Fe6CoIr in Cmmm by r²SCAN => imaginary part of the dielectric constant due to interband transitions at 0.5 eV 73, imaginary part of the dielectric constant due to interband transitions at 0.75 eV 48, imaginary part of the dielectric constant due to interband transitions at 1 eV 31, imaginary part of the dielectric constant due to interband transitions at 1.25 eV 32, imaginary part of the dielectric constant due to interband transitions at 1.5 eV 25, imaginary part of the dielectric constant due to interband transitions at 2 eV 20
PdSn5As4 in I4/mmm by r²SCAN => imaginary part of the dielectric constant due to interband transitions at 0.5 eV 83, imaginary part of the dielectric constant due to interband transitions at 0.75 eV 66, imaginary part of the dielectric constant due to interband transitions at 1 eV 65, imaginary part of the dielectric constant due to interband transitions at 1.25 eV 56, imaginary part of the dielectric constant due to interband transitions at 1.5 eV 40, imaginary part of the dielectric constant due to interband transitions at 2 eV 31